Calculations on Fd-3m C(100) on top of I4/mmm BaO2(001) with r²SCAN+rVV10 yield a W_sep of 0.853 J/m2 and a minimum atom–atom distance between film and substrate of 2.45 Å.

With HSE06 hybrid DFT, we obtain for VAgRb2S4 in Fddd a calculated VBM–CBM gap of 2.36 eV.

With r2SCAN meta-GGA, we obtain for GaCaSi in P-6m2 an absorptive part of the interband relative permittivity at 0.5 eV of 0.00, an absorptive part of the interband relative permittivity at 0.75 eV of 0.25, an absorptive part of the interband relative permittivity at 1 eV of 17, an absorptive part of the interband relative permittivity at 1.25 eV of 16, an absorptive part of the interband relative permittivity at 1.5 eV of 7.2 and an absorptive part of the interband relative permittivity at 2 eV of 3.4.

With r2SCAN meta-GGA, we obtain for Ni3Ge in P63/mmc an intrinsic resistivity at 300 K of 13.3 μΩ cm.

With HSE06 + SOC, we obtain for SbSe2 in C2/m a S (undoped, highest-σ direction, 600 K) of -656 μV K⁻¹, a S (undoped, highest-σ direction, 900 K) of -494 μV K⁻¹, a thermopower S at 600 K (undoped, direction of second-highest electrical conductivity) of 246 μV K⁻¹, a thermopower S at 900 K (undoped, direction of second-highest electrical conductivity) of 236 μV K⁻¹, a Seebeck coefficient α without doping (third most conductive axis, T = 600 K) of 31 μV K⁻¹ and a Seebeck coefficient α without doping (third most conductive axis, T = 900 K) of 43 μV K⁻¹.

With r²SCAN with HSE06 band edges, we obtain for the point defect Be(Li) in BeLiP in P4/nmm a number of unpaired electrons (q = +1) of 0.00 and a number of unpaired electrons (q = 0) of 1.

With r2SCAN meta-GGA, we obtain for ordered Sc3GeTe1.5Se0.5 in C2/m a DOS at EF of 0.40 per eV per atom.

With DFT (PBEsol), we obtain for chalcopyrite SnCdP2 in I-42d (ε_biax = -1.5% in the (001) plane) a cell volume per atom of 24.6 Å³ per atom.